DFT results

tetragonal GeSeS (space group I4₁/acd, tetragonal); r2SCAN+rVV10; density 3.98 g/cm³; energy above competing phases 12 meV/atom; cohesive energy 3.62 eV/atom [lab value: GeSeS (β): density = 3.6 g/cm³ (phase obtained by shock compression)]